Calculated properties

Ba₃SnTeS₄ (Cmcm), interstitial H by HSE06 → transition level above valence band (+1/-1) 1.63 eV, transition level below conduction band (+1/-1) 1.13 eV
rubidium tetracyanoplatinate(II) (Rb₂Pt(CN)₄) (Imma), interstitial H by DD-RSH-CAM → transition level above valence band (+1/0) 4.39 eV, transition level below conduction band (+1/0) 1.49 eV, transition level above valence band (0/-1) 4.85 eV, transition level below conduction band (0/-1) 1.03 eV